DFT results

Fr2MnI6 (Fm-3m) / r2SCAN+U+rVV10 / plasma frequency 1.42 eV / rms Fermi velocity 2.42 ×10⁵ m/s / resistivity times mean free path 64.9 ×10⁻¹⁶ Ω m² / spin polarisation of current 92 %
Li2NiN (P6/mmm) / DFT (r2SCAN) / density 3.36 g/cm³ / cohesive energy 3.53 eV/atom
CaInPuBr6 (P-31c) / hybrid DFT (HSE06) / theoretical least direct gap 2.69 eV
PbBiO(PO4) (P-1) / DFT (r2SCAN) / formation energy -1.93 eV per atom
Mo2Co5Rh (Amm2) / DFT (r2SCAN) / density of states within about 0.4 eV of the Fermi level 0.694 states/eV per atom / spin polarisation near the Fermi level 6.03 % / largest spin moment on one atom 0.952 μB
LaTaSi3 (P63/mmc), (11-20) surface, 6.2 Å film / PET-OMAD-S (machine-learned potential) / surface energy 1.65 J/m²
GeVTe4 (Cmc2_1) / r2SCAN+rVV10 / net magnetic moment 0.00 μB per atom
CaSeO3 (R3c) / DFT (r2SCAN) / net magnetic moment 0.00 μB per atom
Zr5CN4 (R-3m) / DFT (r2SCAN) / plasma energy (a) 7.4 eV / plasma energy (c) 6.6 eV
Cs2CaH4 (I4/mmm) / hybrid DFT (HSE06) / theoretical least direct gap 4.08 eV / theoretical band gap with spin-orbit coupling 4.05 eV
La3Pd2Pt2Ge4 (Immm) / DFT (r2SCAN) / wavelength (dip in reflectance) 400 nm / reflectance (dip in reflectance) 36 %
Ba3FeNb2O9 (C2/m) / r2SCAN+U (remark: has imaginary modes) / most imaginary phonon frequency -421 cm-1 / highest phonon frequency 793 cm-1 / highest longitudinal phonon frequency at gamma 785 cm-1
Na2InBiI6 (R3), biaxial ε_∥ = +1%, (0001) plane / DFT (LDA) / hole mass (harmonic mean over directions) 0.535 m_e
FrBr (Fm-3m) / r2SCAN+rVV10 / formation energy -1.94 eV per atom
ScZrCoZn (F-43m) / DFT (r2SCAN) / wavelength (dip in reflectance) 440 nm / reflectance (dip in reflectance) 39 %
K3GdBr3Cl3 (R3) / r2SCAN+rVV10 / net magnetic moment 0.70 μB per atom